Q: What does r2SCAN+rVV10 give for C12H10N4O3 (space group P-1)?
A: The mean Bader basin volume V_Bader of C is 9.5 Å³, the mean Bader basin volume V_Bader of H is 5.4 Å³, the mean Bader basin volume V_Bader of O is 17.0 Å³ and the mean Bader basin volume V_Bader of N is 11.9 Å³.